Computed values

r2SCAN+rVV10 gives Y4PTe2S (P2/m) an imaginary part of the interband dielectric function at 3 eV of 4.6 and an imaginary part of the interband dielectric function at 5 eV of 8.6.
r2SCAN+rVV10 gives BiAsSe3 (R3m) a me* in the ab plane of 0.19 mₑ and a me* along c of 0.52 mₑ.
r2SCAN+rVV10 gives BaCa3S4 (P6_3/mmc) a CBM effective mass of 0.57 mₑ.
r2SCAN+rVV10 shifted to the HSE06 gap predicts that SbNSe (P21/c) has a calculated absorption onset relative to the band gap of 0.41 eV, a lowest photon energy with direct absorption coefficient α_dir ≥ 10 μm⁻¹ of 2.42 eV, a direct optical absorption coefficient α at λ = 589 nm of 0.00 per μm and an ideal solar conversion efficiency of a 0.5 micron thick PV cell without phonon-assisted absorption of 14.3 %.
SevenNet-l3i5 (machine-learned potential) predicts that La4CoBi2 (I4/mmm) has a B0 of 51 GPa.
r2SCAN+rVV10 predicts that Ba2Rh2Sb (C2/c) has a calculated SOC-corrected band gap of 0.00 eV.
Measurements on K3Ta2AsS11 (Cc) find an optical gap of 2.21 eV (powder, electronic absorption spectroscopy). G0W0 and the Bethe-Salpeter equation, for the lowest exciton, which may be dark or indirect gives K3Ta2AsS11 (Cc) (geometry: r2SCAN) a calculated Eg^opt of 2.53 eV.
r2SCAN gives RbLi2Ga2(BO3)3 (P2/c) (300 K) a median speed of heat-carrying phonons along the lowest-κ direction of 1.4 km s⁻¹.
r2SCAN+U gives CuNiF4 (P2_1/c) an average second-order on-site IFC of Cu atoms of 233 N/m, an average second-order on-site IFC of Ni atoms of 230 N/m and an average second-order on-site IFC of F atoms of 126 N/m.
r2SCAN gives Sr2Ni9Ga (Cmmm) a μ0M of 0.21 T and a degree of spin polarisation at the Fermi energy of -56 %.
r2SCAN predicts that La2PtCu (Pmc2_1) has a lightness (L*) of 76, a redness (a*) of -2, a CIELAB b* of 12 and a colour coordinate C* (CIELAB) of 12.
r2SCAN predicts that La8SnGe5 (I-4) has a ΔEf of -0.96 eV per atom.